Computed values

1. tetragonal HfSi2N4 (space group I-42d): PET-OMat-S (machine-learned potential) unit cell volume 295.9 Å³, number of atoms in the cell 28
2. Ta8Nb2MnMo (space group I4/mmm): DFT (r2SCAN) unit cell volume (Z = 2) 412.7 Å³
3. trigonal NbPt2SSe5 (space group P3m1): r2SCAN+D3(BJ) unit cell volume (Z = 1) 193.4 Å³
4. tetragonal Ti4NbIn3 (space group P4/mmm): DFT (r2SCAN) unit cell volume (8 atoms) 147.3 Å³, volume per atom 18.41 Å³
5. monoclinic C4H5F2NO2 (space group P2_1/c): r2SCAN+rVV10 unit cell volume (Z = 4) 486.1 Å³, volume per atom 8.680 Å³
6. monoclinic SrZnTeO5 (space group C2/c): SevenNet-0 (machine-learned potential) unit cell volume (32 atoms) 454.6 Å³
7. orthorhombic Sc5IrBi2 (space group Pnma): DFT (r2SCAN) unit cell volume 749.1 Å³, number of formula units Z 4
8. MnAlSi (space group Pnma): r2SCAN+rVV10 unit cell volume 141.5 Å³, number of atoms in the cell 12
9. orthorhombic Ag2O3 (space group Fdd2): DFT-PBEsol unit cell volume (40 atoms) 495.3 Å³
10. orthorhombic Ga3AlP2Sb2 (space group Amm2): DFT-PBE unit cell volume (16 atoms) 403.0 Å³, volume per atom 25.19 Å³
11. cubic Y2AuCu (space group Fm-3m): SCAN+rVV10 unit cell volume 343.5 Å³, number of formula units Z 4
12. rhombohedral Ni2InSbO6 (space group R3): r2SCAN+U unit cell volume (hexagonal axes) 333.0 Å³, number of atoms in the cell 30
13. monoclinic Ga4Ge4Te3S (space group Pm): rev-vdW-DF2 unit cell volume 323.8 Å³, number of formula units Z 1, volume per atom 26.98 Å³
14. Ti2CuHg (space group P4/mmm): DFT-PBEsol unit cell volume (4 atoms) 62.76 Å³, volume per atom 15.69 Å³
15. MgCo6GaC2 (space group Fm-3m): DFT (r2SCAN) unit cell volume (40 atoms) 420.8 Å³
16. tetragonal Fe5Co4Pd (space group P4/m): DFT (r2SCAN) unit cell volume (10 atoms) 119.5 Å³
17. VMnPd6 (space group P4/mmm): DFT (r2SCAN) unit cell volume (Z = 1) 117.7 Å³
18. hexagonal SnSe (space group P6_3/mmc): DFT (r2SCAN) unit cell volume (4 atoms) 110.3 Å³
19. trigonal Ge3SSe2 (space group P-3m1): MACE-MPA-0 (machine-learned potential) unit cell volume (6 atoms) 131.1 Å³, volume per atom 21.86 Å³
20. rock-salt YSe (space group Fm-3m): hybrid DFT (HSE06) unit cell volume (Z = 4) 189.1 Å³
21. CuPt-ordered In2SbAs (space group R3m): r2SCAN+rVV10 unit cell volume (hexagonal axes, 12 atoms) 376.3 Å³
22. triclinic Na2AgTlBr3Cl3 (space group P1): DFT-PBEsol unit cell volume (10 atoms) 268.0 Å³, volume per atom 26.80 Å³
23. orthorhombic LaRh (space group Cmcm): DFT (r2SCAN) unit cell volume (Z = 4) 189.7 Å³
24. Cd2STe (space group R3m): Stillinger-Weber (force field) unit cell volume (hexagonal axes) 349.5 Å³, number of formula units Z 3